Calculated properties

Within rigid-ion Morse (force field), Sn$_2$Ni$_2$BaO$_7$ in I4/mmm, no. 139 (remark: not the ground state) is found to have a compression modulus of 159 GPa.
Within r²SCAN, ZnAg$_2$SiS$_4$ in I$\bar{4}$, no. 82 is found to have a formation energy per atom of -0.62 eV atom⁻¹.
Nb$_3$NaCl$_8$ in R$\bar{3}$m, no. 166 was studied in r²SCAN, where its shear modulus G equals 14.9 GPa, its tensile modulus equals 37.4 GPa, its Poisson's ratio ν equals 0.26, its volumetric mass density equals 3.44 g/cm3, its bulk modulus under hydrostatic loading equals 21.0 GPa and its universal anisotropy factor A$_U$ equals 3.4.
Ga$_2$CuO$_4$ in I4$_1$/amd, no. 141 was studied in r²SCAN+U, where its max. atomic moment equals 0.74 Bohr magnetons, its J$_s$ equals 0.00 T and its energy by which FM order is favored over the best competing order equals -4 meV per magnetic atom.
The (001) surface of Nb2VO6 in P42/mnm (ending in half a plane of VO2 over NbO2) was studied in r²SCAN, where its atom-projected moment m of the V atoms closest to the surface equals 1.95 Bohr magnetons.
GaNi$_9$Sc$_2$ in P4/mmm, no. 123 (+2.4% equibiaxial strain in (001), other strain components zero) was studied in r²SCAN, where its electronic DOS in a window of about ±0.4 eV centered on the Fermi energy equals 0.631 states/eV per atom, its electron spin polarization in an energy window around E$_F$ equals -56.77 % and its largest local magnetic moment (spin contribution) equals 0.442 Bohr magnetons.
Within r²SCAN, Ni$_2$CoV$_3$ in P4/mmm, no. 123 is found to have a density of electronic states at ε$_F$ of 0.95 per eV per atom.
RaBrF in P4/nmm, no. 129 was studied in r²SCAN+rVV10, where its ΔE$_{hull}$ equals 0.0 meV per atom, its energy of cohesion equals 4.75 eV atom⁻¹, its volumetric mass density equals 6.67 g/cm3 and its formation energy E$_f$ calculated with spin–orbit coupling (SOC) equals -3.397 eV atom⁻¹.
Within r²SCAN, CuAuZr$_4$ in Cmmm, no. 65 is found to have a volume of 20.3 Å3/atom.
Within DD-RSH-CAM, the $\mathrm{Pb_{Ga}}$ defect in GaInZnO$_4$ in R3m, no. 160 (remark: further charges may be stable) is found to have a zero-phonon line (ZPL) for hole capture at q = 0 of 3.69 eV, a reorganisation energy λ for hole capture by a centre of charge 0 of 1.01 eV, a ⟨ħω⟩ (h⁺ capture, initial q = 0) of 72 meV, a lower bound to the Huang-Rhys S factor for hole capture at a centre in charge state 0 of 14.0, a classical barrier for nonradiative hole capture in charge state 0 of 1.76 eV and an emission peak energy for radiative hole capture in charge state 0 of 2.67 eV.
In$_3$MgBa$_4$ in P4/mmm, no. 123 was studied in r²SCAN (remark: metallic, and in good metals electrons carry most of the heat), where its bulk/shear modulus ratio equals 1.48, its longitudinal speed of sound equals 2.90 km/s, its shear wave velocity equals 1.73 km/s, its average sound velocity equals 1.92 km/s, its T$_D$ equals 168 K and its minimum phonon thermal conductivity equals 0.31 W m-1 K-1.
Within r²SCAN, ZnPdRhHf in I$\bar{4}$m2, no. 119 is found to have a volume-normalized absorption cross section of a small nanosphere in water (400–700 nm) of 15 μm²/μm³ and a volume-normalized absorption cross section of a small nanosphere in water (700–1350 nm) of 4.3 μm²/μm³.